Calculated properties

formula & symmetry & functional & result \\
\hline
BeMoO$_{4}$ (beryllium molybdate) & I$\bar{4}$ & DFT (PBEsol) & unit cell volume 236.4 Å³; number of formula units Z 2 \\
rock salt titanium mononitride & Fm$\bar{3}$m & r2SCAN meta-GGA & unit cell volume (8 atoms) 76.24 Å³ \\
Y2AuO2 & I4/mmm & r2SCAN+D3(BJ) & unit cell volume 175.3 Å³; number of formula units Z 2; volume per atom 17.53 Å³ \\
Ca3Al3Sn2TaO14 & P321 & r2SCAN meta-GGA & unit cell volume 295.1 Å³; number of formula units Z 1 \\
C$_{28}$H$_{18}$Cl$_{6}$Cu$_{2}$N$_{2}$O$_{16}$ & P$\bar{1}$ & r2SCAN+rVV10 & unit cell volume (Z = 1) 775.4 Å³; volume per atom 10.77 Å³ \\
Lu$_{2}$RhSn$_{6}$ & Cmmm & r2SCAN meta-GGA & unit cell volume (Z = 2) 430.4 Å³; volume per atom 23.91 Å³ \\
Mg$_{2}$SnSiAs$_{4}$ & I$\bar{4}$ & DFT-LDA & unit cell volume 397.6 Å³; number of atoms in the cell 16; volume per atom 24.85 Å³ \\
Sr$_{4}$Au$_{2}$BiSb & P4/mmm & r2SCAN+rVV10 & unit cell volume 244.0 Å³; number of atoms in the cell 8 \\
Bi$_{2}$RuFeO$_{6}$ & P4/mmm & MACE-MPA-0 (machine-learned potential) & unit cell volume (10 atoms) 125.3 Å³ \\
Sc3AlO & Pm-3m & DFT (PBEsol) & unit cell volume (5 atoms) 81.85 Å³ \\
CuPt-ordered GaAlAs2 & R3m & DFT-LDA & unit cell volume (hexagonal axes) 271.3 Å³; number of formula units Z 3 \\
Sr2Mg2ZnCu3Si4 & Cm & r2SCAN meta-GGA & unit cell volume (Z = 2) 446.9 Å³ \\
K$_{6}$TeCl$_{4}$ & Cmcm & r2SCAN+rVV10 & unit cell volume 1479 Å³; number of atoms in the cell 44 \\
ε-Au$_{3}$In & - & r2SCAN meta-GGA & unit cell volume 147.1 Å³; number of atoms in the cell 8; volume per atom 18.39 Å³ \\
Cu2CdSnTeS3 & Cm & r2SCAN meta-GGA & unit cell volume (16 atoms) 371.7 Å³ \\
corundum-type Ti2O3 & R-3c & revTPSS & unit cell volume (hexagonal axes) 311.1 Å³; number of formula units Z 6 \\